Al–Zr–Hf–O glass (22.6 at.% Al, 11.5 at.% Zr, 3 at.% Hf and 62.9 at.% O) by r2SCAN+rVV10 (remark: a learned potential made the glass) -> vibrational entropy at 300 K 1.88 k_B per atom, zero-point energy 81.2 meV/atom
Ni6InSb (P-6m2), keeping the Pd6InSb lattice by PBEsol+DMFT -> electronic heat capacity coefficient γ 37.280 mJ/(mol K²)